DFT results

r2SCAN meta-GGA run on rhombohedral Mg2ScCr3Se8 (R-3m, No. 166), at 300 K finished: median free path (heat carriers) = 140 nm, median speed (heat carriers) = 2.4 km/s, median lifetime (heat carriers) = 45 ps
r2SCAN meta-GGA run on spinel tin(IV) nitride (Fd-3m, No. 227), at 300 K finished: median free path (heat carriers) = 330 nm, median speed (heat carriers) = 3.6 km/s, median lifetime (heat carriers) = 82 ps
r2SCAN+U run on monoclinic InAlCrF6 (C2, No. 5), at 300 K finished: median free path (heat carriers) = 1.4 nm, median speed (heat carriers) = 1.6 km/s, median lifetime (heat carriers) = 1.0 ps
r2SCAN meta-GGA run on rhombohedral RbScS2 (R-3m, No. 166), at 300 K finished: median free path (heat carriers) = 16 nm, median speed (heat carriers) = 2.9 km/s, median lifetime (heat carriers) = 7.1 ps
r2SCAN+U run on tetragonal Mg2ZnMnO4 (I-42m, No. 121), at 300 K finished: median free path (heat carriers) = 86 nm, median speed (heat carriers) = 3.8 km/s, median lifetime (heat carriers) = 22 ps
r2SCAN meta-GGA run on BaAu2P4 (Fddd), at 600 K finished: median free path (heat carriers) = 4.3 nm, median speed (heat carriers) = 1.8 km/s, median lifetime (heat carriers) = 2.1 ps
r2SCAN meta-GGA run on X1-neodymium monosilicate, at 600 K finished: median free path (heat carriers) = 14 nm, median speed (heat carriers) = 3.0 km/s, median lifetime (heat carriers) = 3.7 ps
r2SCAN meta-GGA run on tetragonal Eu2SiO3Cl2 (I4/m, No. 87), at 300 K finished: median free path (heat carriers) = 14 nm, median speed (heat carriers) = 1.8 km/s, median lifetime (heat carriers) = 5.1 ps
r2SCAN meta-GGA run on BeB2C2 (Pmmn), at 300 K finished: median free path (heat carriers) = 180 nm, median speed (heat carriers) = 9.4 km/s, median lifetime (heat carriers) = 17 ps
r2SCAN+rVV10 run on Ca3BiN (P63/mmc), at 300 K finished: median free path (heat carriers) = 21 nm, median speed (heat carriers) = 2.9 km/s, median lifetime (heat carriers) = 5.2 ps
r2SCAN+rVV10 run on orthorhombic CuSbTe2 (copper antimony ditelluride) (Pnma, No. 62), at 300 K finished: median free path (heat carriers) = 34 nm, median speed (heat carriers) = 1.5 km/s, median lifetime (heat carriers) = 21 ps
r2SCAN meta-GGA run on monoclinic MgH2Se2O8 (P21/c, No. 14), at 300 K finished: median free path (heat carriers) = 15 nm
r2SCAN meta-GGA run on Cu2CdSiS4 (Pmn21), at 300 K finished: median free path (heat carriers) = 150 nm, median speed (heat carriers) = 2.3 km/s, median lifetime (heat carriers) = 44 ps
r2SCAN+U run on NiP2O6 (C2/c), at 600 K finished: median free path (heat carriers) = 7.9 nm, median speed (heat carriers) = 3.2 km/s, median lifetime (heat carriers) = 2.4 ps
r2SCAN meta-GGA run on cubic RhAsTe (P213, No. 198), at 600 K finished: median free path (heat carriers) = 42 nm, median speed (heat carriers) = 2.7 km/s, median lifetime (heat carriers) = 14 ps
r2SCAN meta-GGA run on rhombohedral PdPt4S8 (R-3m, No. 166), at 300 K finished: median free path (heat carriers) = 12 nm, median speed (heat carriers) = 2.5 km/s, median lifetime (heat carriers) = 5.0 ps
r2SCAN meta-GGA run on cubic V8C7 (P4332, No. 212), at 300 K finished: median free path (heat carriers) = 170 nm, median speed (heat carriers) = 5.2 km/s, median lifetime (heat carriers) = 29 ps
r2SCAN+U run on trigonal LaMnSbO6 (P312, No. 149), at 600 K finished: median free path (heat carriers) = 12 nm, median speed (heat carriers) = 2.9 km/s, median lifetime (heat carriers) = 4.6 ps
r2SCAN meta-GGA run on tetragonal Mg3BN3 (magnesium boron nitride) (P4/mmm, No. 123), at 300 K finished: median free path (heat carriers) = 13 nm, median speed (heat carriers) = 4.6 km/s, median lifetime (heat carriers) = 2.9 ps
r2SCAN meta-GGA run on monoclinic Hf3SnO8 (P2, No. 3), at 600 K finished: median free path (heat carriers) = 25 nm, median speed (heat carriers) = 2.6 km/s, median lifetime (heat carriers) = 8.4 ps
r2SCAN meta-GGA run on trigonal ordered Mg0.5Zn0.5O (P3m1, No. 156), at 300 K finished: median free path (heat carriers) = 12 nm, median speed (heat carriers) = 3.3 km/s, median lifetime (heat carriers) = 3.5 ps
r2SCAN meta-GGA run on tetragonal AgCuHgSiS4 (I-4, No. 82), at 300 K finished: median free path (heat carriers) = 17 nm, median speed (heat carriers) = 1.5 km/s, median lifetime (heat carriers) = 11 ps
r2SCAN meta-GGA run on orthorhombic CaSeO4 (calcium selenate) (Cmce, No. 64), at 300 K finished: median free path (heat carriers) = 18 nm, median speed (heat carriers) = 2.9 km/s, median lifetime (heat carriers) = 5.7 ps
r2SCAN meta-GGA run on ordered Hf0.5Zr0.5O2 (I41/a, No. 88), at 300 K finished: median free path (heat carriers) = 1.4 nm, median speed (heat carriers) = 3.5 km/s, median lifetime (heat carriers) = 0.34 ps